First-principles data

K3VO3Se (P21/m) was studied in r2SCAN, where its energy above the hull (EAH) equals 0.0 meV/atom, its atomisation energy per atom equals 4.43 eV/atom and its ρ equals 2.79 g/cc. Within HSE06, a Ni$_{\mathrm{i}}$-Sn$_{\mathrm{Si}}$ pair in diamond cubic silicon (Fd$\bar{3}$m, #227) is found to have a spin magnetic moment in the +1 charge state of 1 Bohr magnetons. Within r²SCAN+DMFT at 600 K with no U on the anions, V$_{3}$Nb$_{3}$O$_{8}$ (Cm, #8) (remark: as a metal, which may be false) is found to have a DMFT optical conductivity integrated up to 0.5 eV, normalized to the band-structure value of 21 %, a visible light transmittance of a 10 nm metal film (DMFT) of 54 %, a DMFT-calculated solar-weighted absorptance of the optically smooth metal of 72 %, a DMFT absorption coefficient at 633 nm of 19.6 per μm, a DMFT-calculated reflectivity R at λ = 633 nm of 28 % and a calculated paramagnetic bandgap E$_{g}$ in the dynamical mean-field theory optics calculation of 0.0 eV. Heusler Co$_{2}$MnSi (-0.5% equibiaxial strain in (001)) was studied in PBEsol, where its wavenumber of the lowest-lying optical phonon at the Brillouin zone centre (negative if imaginary) equals 261.5 cm^-1. U$_{5}$O$_{4}$S$_{5}$ (I4/mmm, #139) was studied in PBEsol, where its ρ equals 9.95 g/cc, its decomposition energy ΔE$_{d}$ (compound minus competing phases) equals 40 meV/atom and its electronic density of states at the Fermi level N(E$_{F}$) equals 1.91 per eV per atom. Sn$_{2}$In$_{3}$PtY$_{3}$ (P$\bar{6}$2m, #189) was studied in r2SCAN, where its Im ε$_{inter}$ at ħω = 3 eV equals 18 and its Im ε$_{inter}$ at ħω = 5 eV equals 7.1. ZnMn$_{8}$Zr$_{3}$ (P3m1, #156) was studied in r2SCAN, where its DOS at the Fermi level equals 0.72 per eV per atom. Zr$_{0.44}$La$_{0.22}$Si$_{0.2}$Hf$_{0.14}$O$_{1.89}$ glass was studied in r²SCAN+rVV10 (remark: a learned potential made the glass; this method failed its lab check; its conductivities tend to be low), where its vibrational thermal conductivity at 100 K in the Allen–Feldman model equals 0.391 W/m-K, its vibrational thermal conductivity at 150 K in the Allen–Feldman model equals 0.541 W/m-K, its vibrational thermal conductivity at 200 K in the Allen–Feldman model equals 0.649 W/m-K, its vibrational thermal conductivity at 250 K in the Allen–Feldman model equals 0.724 W/m-K, its vibrational thermal conductivity at 400 K in the Allen–Feldman model equals 0.845 W/m-K and its vibrational thermal conductivity at 500 K in the Allen–Feldman model equals 0.882 W/m-K.